Calculated properties

Q: What does DFT (r2SCAN) give for Hf4SbAs2P (No. 187)?
A: The occupied As 4s band center relative to the Fermi level is -12.57 eV, the number of electrons in occupied 4p states per As atom is 3.7, the occupied As 4p band center relative to the Fermi level is -4.57 eV, the number of electrons in occupied 3p states per P atom is 3.8 and the occupied P 3p band center relative to the Fermi level is -3.98 eV.

Task: estimate the DFT (r2SCAN) result for La3Mg3Pt2Cu (No. 189).
Answer: root mean square electron velocity on the Fermi surface 0.41 ×10⁶ m/s, logarithmic average phonon frequency ω_log 10 meV, ħω̄_2 13 meV, electron-phonon coupling constant λ times mean square phonon energy 79 meV², phonon energy ħω where cumulative λ(ω) reaches λ/2 9.7 meV and maximum phonon energy 32 meV

Q: What does DFT (r2SCAN) give for Li2MgPb (No. 225)?
A: The interband imaginary permittivity ε″ at 0.5 eV is 14, the interband imaginary permittivity ε″ at 0.75 eV is 6.6, the interband imaginary permittivity ε″ at 1 eV is 4.7, the interband imaginary permittivity ε″ at 1.25 eV is 1.8, the interband imaginary permittivity ε″ at 1.5 eV is 2.5 and the interband imaginary permittivity ε″ at 2 eV is 36.

Task: estimate the DFT (r2SCAN) result for Sr2Ir3PtSn4 (No. 115).
Answer: volume 22 Å3/atom

Task: estimate the DFT (r2SCAN) result for VNiPt2 (I4/mmm).
Answer: position of the reflectivity dip 690 nm and reflectance R(λ_dip) 61 %

Q: What does DFT (r2SCAN) give for YPd6Sn (No. 123)?
A: The real part of the dielectric function at 633 nm is 1.1 and the imaginary part of the dielectric function at 633 nm is 29.

Task: estimate the r2SCAN+rVV10 result for C8H20N2NiO6 (No. 14).
Answer: width of the fully spin-polarized energy window below the VBM 0.62 eV and onset of opposite-spin states above the bottom of the conduction band 1.16 eV

Q: What does DFT (r2SCAN) give for Sr2Sb2O5 (No. 62)?
A: The K_0 is 49 GPa.